DFT results

When trigonal HgFePuO6 (P-31c) is calculated with r2SCAN+U, the saturation magnetic polarisation Js is 0.59 T.
When cubic Co2Pd (Fd-3m) is calculated with DFT (r2SCAN), the saturation magnetic polarisation Js is 1.31 T and the spin polarization P at the Fermi energy is -64 %.
When tetragonal Ba3Ca4 (I4/mmm) is calculated with DFT (r2SCAN), the saturation magnetic polarisation Js is 0.006 T.
When InMo4S8 (F-43m) is calculated with DFT (r2SCAN), the saturation magnetic polarisation Js is 0.048 T.
We ran r2SCAN+rVV10 on CeScBr5 (P21/m) and found that its saturation magnetic polarisation Js is 0.12 T.
When monoclinic Fe6O7F5 (C2) is calculated with r2SCAN+U, the saturation magnetic polarisation Js is 0.059 T.
We ran DFT (r2SCAN) on rhombohedral Li3Y3PaS8 (R-3m) and found that its saturation magnetic polarisation Js is 0.035 T.
We ran DFT (r2SCAN) on orthorhombic Y2Ni3 (Immm) and found that its saturation magnetic polarisation Js is 0.029 T and its spin polarization P at the Fermi energy is -4 %.
When GdNiIn (P-62m) is calculated with DFT (r2SCAN), the saturation magnetic polarisation Js is 1.42 T and the spin polarization P at the Fermi energy is -4 %.
When Ba6H8S (R-3) is calculated with DFT (r2SCAN), the saturation magnetic polarisation Js is 0.065 T and the spin polarization P at the Fermi energy is 97 %.
When MnCu4In (F-43m) is calculated with DFT (r2SCAN), the saturation magnetic polarisation Js is 0.59 T and the spin polarization P at the Fermi energy is 30 %.
When cubic Hf2CoCu (Fm-3m) is calculated with DFT (r2SCAN), the saturation magnetic polarisation Js is 0.081 T and the spin polarization P at the Fermi energy is 14 %.
When ZnP3O9 (Cc) is calculated with DFT (r2SCAN), the saturation magnetic polarisation Js is 0.072 T and the spin polarization P at the Fermi energy is -100 %.
When Ba5In2Sb (I4/mcm) is calculated with DFT (r2SCAN), the saturation magnetic polarisation Js is 0.072 T and the spin polarization P at the Fermi energy is 14 %.
We ran DFT (r2SCAN) on tetragonal Pu5Pb3 (I4/mcm) and found that its saturation magnetic polarisation Js is 1.45 T and its spin polarization P at the Fermi energy is 97 %.
When tetragonal Ba3LaCd4 (P4/mmm) is calculated with DFT (r2SCAN), the saturation magnetic polarisation Js is 0.011 T and the spin polarization P at the Fermi energy is -2 %.